Calculated properties

formula, symmetry, system, experiment, functional, remark, result
Lu3AgO6, P-1, -, -, HSE12, -, wavenumber of the lowest-lying optical phonon at the Brillouin zone centre (negative if imaginary) 95.83 cm-1
RbBeSb, P-6m2, -, -, PBEsol, -, wavenumber of the lowest-lying optical phonon at the Brillouin zone centre (negative if imaginary) 70.37 cm-1
beta-KrF2, -, -, -, LDA, -, wavenumber of the lowest-lying optical phonon at the Brillouin zone centre (negative if imaginary) 35.98 cm-1
γ-MoC, "P-6m2, #187", biaxially strained by -2% in the (0001) plane, -, HSE03, -, wavenumber of the lowest-lying optical phonon at the Brillouin zone centre (negative if imaginary) 554.5 cm-1
B-Ta2O5, C2/c, "-1.5% biaxial strain in the (001) plane, other dimensions held", "unstrained Ta2O5 (phase not stated): electronic permittivity 4.8, refractive index 2.24 (single crystal, at 514.5 nm)", PBEsol, -, "wavenumber of the lowest-lying optical phonon at the Brillouin zone centre (negative if imaginary) 80.46 cm-1; relative permittivity ε_r (electronic contribution, averaged over directions) 5.689; polarization-averaged long-wavelength refractive index 2.385"
SrPbF6, "R-3, #148", -, -, r2SCAN, -, "wavenumber of the lowest-lying optical phonon at the Brillouin zone centre (negative if imaginary) 58.79 cm-1; relative permittivity ε_r (electronic contribution, averaged over directions) 1.999; polarization-averaged long-wavelength refractive index 1.414; refractive index difference n_e − n_o 0.008"
In7Zn2, "P-31m, #162", -, -, r2SCAN, doubtful: it relaxed to a cell whose proportions differ from the given one's by over 8%, wavenumber of the lowest-lying optical phonon at the Brillouin zone centre (negative if imaginary) -26.22 cm-1
Ag6AsPS8, Pm, -1.6% uniaxial strain along [100], -, CHGNet 0.3.0 (machine-learned potential), -, wavenumber of the lowest-lying optical phonon at the Brillouin zone centre (negative if imaginary) -56.47 cm-1
MgRuGa, "Pmmm, #47", -, -, PBEsol, -, wavenumber of the lowest-lying optical phonon at the Brillouin zone centre (negative if imaginary) 143.6 cm-1
L12 Ni3Si, -, "ε_[110] = +1%, uniaxial", -, HSE03, -, wavenumber of the lowest-lying optical phonon at the Brillouin zone centre (negative if imaginary) 199.1 cm-1
SrMgZnGa2, "I-4m2, #119", under 3 GPa pressure, -, HISS, -, wavenumber of the lowest-lying optical phonon at the Brillouin zone centre (negative if imaginary) 103.4 cm-1
In4P2AsSb, "P3m1, #156", "-3% (0001) biaxial strain, out-of-plane dimension fixed", -, PBEsol, -, wavenumber of the lowest-lying optical phonon at the Brillouin zone centre (negative if imaginary) 23.29 cm-1
Ca2Co3Cu, "R-3m, #166", -, -, r2SCAN, -, wavenumber of the lowest-lying optical phonon at the Brillouin zone centre (negative if imaginary) 127.2 cm-1
Ta2CoRu5, "I4/mmm, #139", under 1.5 GPa pressure, -, r2SCAN, -, wavenumber of the lowest-lying optical phonon at the Brillouin zone centre (negative if imaginary) 65.90 cm-1
Ni2B, I4/mcm, -1% biaxial strain in the (001) plane, -, PET-MAD-S 1.6 (machine-learned potential), -, wavenumber of the lowest-lying optical phonon at the Brillouin zone centre (negative if imaginary) 113.4 cm-1
α-ThSi2-type LaGe2, "I41/amd, #141", -, -, MACE-MPA-0 (machine-learned potential), -, wavenumber of the lowest-lying optical phonon at the Brillouin zone centre (negative if imaginary) 44.05 cm-1